crystal & space group & functional & calculated energy gap [eV] \\
\hline
ZrTaSnSe$_{6}$ & P3m1, #156 & HSE06+D3(BJ) & 0.00 \\